Simulation summary

compound & space group & case & theory & remark & result \\
\hline
Sr2LuBiO6 & C2/m & (010) biaxial strain, ε = +0.8% & PBEsol & doubtful & hole effective mass (harmonic mean over directions) 1.305 m₀ \\
ordered Sc0.25In0.25Al0.5N & C2/m & - & vdW-DF-cx & doubtful & hole effective mass (harmonic mean over directions) 0.541 m₀ \\
In2Al3NP4 & R3m & - & TASK & - & hole effective mass (harmonic mean over directions) 0.342 m₀ \\
BaTiPb2O6 & F-43m & - & HSE06 & doubtful: two programs disagree under PBEsol & hole effective mass (harmonic mean over directions) 1.596 m₀ \\
PdTe2Br6 & P-1 & - & LDA & - & hole effective mass (harmonic mean over directions) 1.505 m₀ \\
NaBaLaBr6 & P3 & (0001) biaxial strain, ε = -0.5% & PBEsol & doubtful & hole effective mass (harmonic mean over directions) 0.809 m₀ \\
SrB2PbO6 & R-3 & - & EV93 & - & hole effective mass (harmonic mean over directions) 2.491 m₀ \\
RbNaBr2 & P4/nmm & - & PBEsol & - & hole effective mass (harmonic mean over directions) 1.197 m₀; ω_max(Γ) of the simulation cell 205.8 1/cm \\
Ca2MgV2O8 & R-3m & - & PBEsol & doubtful & hole effective mass (harmonic mean over directions) 1.782 m₀ \\
ferroelectric lithium tantalate & - & - & PBEsol & doubtful & hole effective mass (harmonic mean over directions) 1.801 m₀ \\
SrAg2SiS3Se & P1 & - & r2SCAN & - & hole effective mass (harmonic mean over directions) 0.408 m₀ \\
C2HCl5 & Pnma & P = 1.5 GPa & r2SCAN+D3(BJ) & - & hole effective mass (harmonic mean over directions) 2.719 m₀ \\